First-principles data

1. defect chalcopyrite CdGa₂S₄ (I4̄): PET-OMAD-S (machine-learned potential) conventional cell volume (14 atoms) 310.8 Å³
2. RbLiCu2Te2 (P-3m1): PET-OMAD-S (machine-learned potential) cell volume V 141.0 Å³, number of formula units Z 1
3. α-AlC₂Ti₃: PET-OMat-S (machine-learned potential) volume of the unit cell (Z = 2) 153.3 Å³, volume per atom 12.77 Å³
4. Al₂Te₄Zn (I4̄): r2SCAN+rVV10 unit cell volume 425.7 Å³, number of atoms in the cell 14
5. HfPt2Zn3 (P6/mmm): r²SCAN unit cell volume 95.10 Å³, number of atoms in the cell 6
6. Ba₂BiK₂Sb (P4̄m2): r2SCAN+D3(BJ)-ATM unit cell volume 563.4 Å³, number of formula units Z 2
7. Pd₇Sn₃ (C2/m): HSE volume of the conventional unit cell 329.8 Å³, number of formula units Z 2, volume per atom 16.49 Å³
8. O₆PbTeTh (P2₁2₁2₁): r²SCAN cell volume 539.6 Å³, number of atoms in the cell 36
9. Mo₅W₂ (R3̄m): PET-MAD-S 1.6 (machine-learned potential) unit cell volume (hexagonal axes) 333.4 Å³, number of atoms in the cell 21
10. Ba₃Ge₄S (I4/mcm): r²SCAN cell volume V 972.5 Å³, number of atoms in the cell 32
11. NbO₈Ti₂Zr (P4̄m2): GGA-PBEsol unit cell volume (Z = 1) 122.6 Å³
12. AlGeW₈ (P4mm): GGA-PBE unit cell volume (Z = 1) 158.2 Å³
13. Heusler Ni2NbGa (Fm-3m): r²SCAN cell volume V 209.0 Å³, number of formula units Z 4
14. H₆NiSr (R3̄m): GGA-PBEsol conventional cell volume (hexagonal axes, 24 atoms) 214.7 Å³
15. CuF₄Sc₂Te₂ (I4mm): r2SCAN+rVV10 unit cell volume (36 atoms) 741.2 Å³, volume per atom 20.59 Å³
16. AlAu₂La₂ (P4/mbm): r²SCAN unit cell volume 258.7 Å³, number of atoms in the cell 10, volume per atom 25.87 Å³
17. K2NaTiOF5 (I4mm): HSE conventional cell volume 294.5 Å³, number of atoms in the cell 20
18. Sr2TiSnO6 (I4/m): r2SCAN+rVV10 volume of the unit cell (Z = 2) 249.5 Å³, volume per atom 12.47 Å³
19. beta-SeSn (Cmcm): r²SCAN unit cell volume (Z = 4) 219.0 Å³
20. ordered Hf₀.₅Ti₀.₅IrAgGa (P4̄m2): r²SCAN cell volume 127.2 Å³, number of atoms in the cell 8
21. Bi-I: PET-MAD-S 1.6 (machine-learned potential) volume of the conventional unit cell (hexagonal axes, 6 atoms) 220.8 Å³, volume per atom 36.80 Å³
22. TeZn (P6₃mc): r²SCAN unit cell volume (Z = 6) 342.9 Å³, volume per atom 28.57 Å³
23. Bi₃La₃Y₂ (P6₃/mcm): r2SCAN+rVV10 conventional cell volume (Z = 2) 512.8 Å³
24. Cu₂HgS₂Te (P3m1): HSE volume of the unit cell (Z = 2) 267.9 Å³, volume per atom 22.32 Å³